Computed values

Boltzmann equation in PBEsol gives spinel cobalt(II) chromite (temperature: 300) an average phonon linewidth-to-frequency ratio at 300 K from the Boltzmann transport equation with PBEsol of 0.66 % and a ratio of off-diagonal to total phonon thermal conductivity at 300 K in a PBEsol BTE calculation of 1.44 %. r2SCAN+U predicts that cubic cobalt palladium oxide Co2Pd2O7 (#227) (temp. 600 K) has an upper cut-off frequency enclosing 50% of the integrated spectral thermal conductivity κ(ω) for 100 nm grains of 91 cm⁻¹ and an upper cut-off frequency enclosing 90% of the integrated spectral thermal conductivity κ(ω) for 100 nm grains of 309 cm⁻¹. rVV10 predicts that trigonal molybdenum zirconium selenide Mo3ZrSe8 (#164) has a density of states within about 0.4 eV of the Fermi energy of 0.646 states/eV per atom. r²SCAN predicts that In2Ga5PBi6 (R3m) has a crystal density of 6.889 g/cm3, a mean nearest-neighbour distance of 2.704 Å, an a-axis length of 4.484 Å, a c-axis lattice parameter of 77.36 Å and an average distance from the Bi site to its 4 nearest neighbors of 2.786 Å. HSE gives Pb2ZnSeS2 (C2/c) a V/N of 24.6 Å^3/atom. r²SCAN predicts that monoclinic scandium palladium germanide Sc2PdGe (#11) has a shear modulus of 52.7 GPa, a Young's modulus of elasticity of 135 GPa, a ν of 0.28, a crystal density of 5.83 g/cm3, a bulk modulus B of 100 GPa and a Ranganathan–Ostoja-Starzewski anisotropy index of 0.64. r2SCAN+rVV10 gives rhombohedral indium tin telluride InSnTe (#166) a DOS(E_F) (with SOC) of 0.002 per eV per atom. r2SCAN with HSE06 band edges predicts that a S self-interstitial in tetragonal platinum monosulfide (PtS) (#131) has an E_ZPL (electron capture, initial charge +1) of 0.91 eV, a lattice reorganization energy λ (e⁻ capture, initial q = +1) of 0.29 eV, an average phonon energy for electron capture in charge state +1 of 14 meV, a Huang–Rhys factor S (lower bound, electron capture, q = +1) of 20.5, a classical activation energy for non-radiative electron capture by a centre of charge +1 of 0.33 eV and a peak photon energy emitted if electron capture by the +1 charge state is radiative of 0.62 eV. r²SCAN gives rhombohedral intermetallic Ni7Pt25 (#166) (remark: the magnetic order is undecided) a maximum local magnetic moment of 1.18 μ_B, a net magnetization of 0.32 T, an absolute value of the spin polarization at E_F of 15 % and an energy advantage of parallel spin alignment over the best alternative arrangement of -1 meV per magnetic atom. r2SCAN + SOC predicts that rhombohedral gold chromium sulfide AuCrS2 (#160) has a μ_orb of Au (spins ∥ c) of -0.003 μ_B, an Au orbital magnetic moment (spin quantization axis along a) of 0.007 μ_B and a Cr orbital magnetic moment (spin quantization axis along a) of -0.031 μ_B. PET-MAD-S 1.6 (machine-learned potential) gives triclinic Cu4Zn2Sn2Se7S (#1) (P = 1.5 GPa) a wavenumber of the lowest-lying optical phonon at the Brillouin zone centre (negative if imaginary) of 41.56 cm⁻¹. r2SCAN+rVV10 predicts that monoclinic Sn5GeTe7 (#12) has a density of states at the Fermi energy of 0.45 per eV per atom. BLYP predicts that Ba2YbTaO6 (Fm-3m) has a net magnetization of 0.10 μB/atom. r²SCAN gives the 99Ru Mössbauer spectrum of orthorhombic lanthanum ruthenium carbide La3RuC3 (#63) a Ru Mössbauer shift δ (w.r.t. Ru metal) of 0.32 mm/s, a quadrupole coupling eQV_zz at the Ru site of 0.69 mm/s, an EFG V_zz (Ru) of 8.93 ×10²¹ V/m² and an asymmetry parameter of the electric field gradient at Ru of 0.78. r²SCAN gives tetragonal intermetallic Fe2Al3 (#139) a mean Bader charge on iron atoms of -2.29 e and a mean Bader charge on aluminum atoms of 1.53 e. r²SCAN predicts that hexagonal intermetallic Mo2Co3Ir3 (#187) has a Mo 4d contribution to N(E_F) in states per eV per Mo atom of 0.46, a Co 3d contribution to N(E_F) in states per eV per Co atom of 0.44 and an Ir 5d contribution to N(E_F) in states per eV per Ir atom of 0.25.